r2SCAN with HSE06 band edges predicts that an oxygen vacancy (V_O) in MgTi₂O₂(PO₄)₂ [No. 14] (site 4e at 0.23 0.16 1.0) (remark: further charges may be stable) has an ε(+/2+) − E_v of 3.59 eV and an E_c − ε(+/2+) of 1.48 eV.
HSE06 gives In₃AlN₃Sb [No. 156] (on the lattice of In3AlN3As) a softest optical mode frequency at q = 0 (negative if unstable) of 33.55 cm⁻¹.
r²SCAN predicts that Lu₆WO₁₂ [No. 148] (at 300 K) has a frequency at 50% cumulative lattice thermal conductivity of 47 cm⁻¹ and a frequency at 90% cumulative lattice thermal conductivity of 149 cm⁻¹.
rev-vdW-DF2 gives Au2AlInO4 [R-3m] (remark: doubtful: it includes the strain energy of another functional's geometry) a heat of formation of -1.50 eV atom⁻¹.
PBEsol gives AgCuAlInS4 [I-4] a second-order elastic constant C33 of 94.27 GPa, a second-order elastic constant C44 of 31.87 GPa, a polycrystalline Poisson's ratio ν (Hill average) of 0.360, an aggregate compressional wave velocity V_P of 4.949 km s⁻¹, a transverse acoustic velocity v_T in polycrystalline form of 2.315 km s⁻¹ and an elastic-constant Debye temperature T_D of 282.4 K.
PET-OMat-S+D3(BJ) (machine-learned potential) predicts that WRe2S2Se4 [Cm] has a Voigt–Reuss–Hill shear modulus of 32.42 GPa, a Hill Young's modulus E_H of 80.60 GPa and a polycrystalline Poisson's ratio ν (Hill average) of 0.243.
PBEsol gives CaMg6Pr [P-6m2] a density of 2.605 g/cm3, a mean nearest-neighbour (NN) spacing of 3.243 angstrom, a length of lattice vector a of 6.779 angstrom, a c lattice constant of 5.233 angstrom and a mean distance d_avg of the 12 nearest atoms from the Pr site of 3.341 angstrom.
r²SCAN gives Fe₃Co₂Pt₃ [No. 71] a stiffness coefficient c44 of 113 GPa, a stiffness coefficient c55 of 81.6 GPa and a stiffness coefficient c66 of 113 GPa.